First-principles data

Task: estimate the SevenNet-l3i5 (machine-learned potential) result for Pt<sub>2</sub>HfGe<sub>2</sub> (I4/mmm, no. 139) (remark: doubtful: it relaxed to a cell whose proportions differ from the given one's by over 8%).
Answer: conventional cell volume (Z = 2) 175.9 Å³

Task: estimate the PET-OMAD-S (machine-learned potential) result for CdTe.
Answer: unit cell volume (8 atoms) 274.1 Å³

Task: estimate the r²SCAN+D3(BJ) result for BaCa<sub>2</sub>La<sub>3</sub>Ge<sub>3</sub>Sn<sub>3</sub> (C2, no. 5).
Answer: unit-cell volume (24 atoms) 707.1 Å³

Task: estimate the r2SCAN result for Li3LaAs2 (P-3m1).
Answer: cell volume V (Z = 1) 115.6 Å³ and volume per atom 19.27 Å³

Q: What does optB88-vdW give for ScZrN2 (P4/mmm)?
A: The unit cell volume (4 atoms) is 47.05 Å³.

Task: estimate the PBE result for KCuMnSe<sub>2</sub> (Cccm, no. 66).
Answer: unit cell volume (Z = 4) 459.4 Å³

Task: estimate the PBEsol result for NbWMo (P3m1, no. 156).
Answer: unit cell volume 48.20 Å³ and number of formula units Z 1

Task: estimate the r²SCAN+rVV10 result for Mg4As2O (I4/mmm).
Answer: unit cell volume 227.4 Å³, number of atoms in the cell 14 and volume per atom 16.24 Å³